First-principles data

Zn5S2SeTe2 (I-4m2) | PET-OMAD-S (machine-learned potential) | volume of the unit cell 463.0 Å³ | number of formula units Z 2 | volume per atom 23.15 Å³
PbHgF3 (C2/m) | HSE06 | volume of the unit cell (20 atoms) 361.2 Å³
Zn18NiW17N36 (P3m1) | r2SCAN | volume of the unit cell (72 atoms) 709.2 Å³ | volume per atom 9.850 Å³
TaW2Mo8 (C2/m) | PBEsol | volume of the unit cell 342.6 Å³ | number of formula units Z 2 | volume per atom 15.57 Å³
MoI2 (Cmce) | r2SCAN+U+rVV10 | volume of the unit cell (72 atoms) 2534 Å³
SnSi11 (C222) | PET-OMat-S (machine-learned potential) | volume of the unit cell (Z = 2) 395.6 Å³
CuPtTeO6 (C2/c) | r2SCAN | volume of the unit cell (Z = 4) 407.2 Å³
Sc2CS (P6_3/mmc) | r2SCAN | volume of the unit cell (Z = 2) 122.8 Å³ | volume per atom 15.35 Å³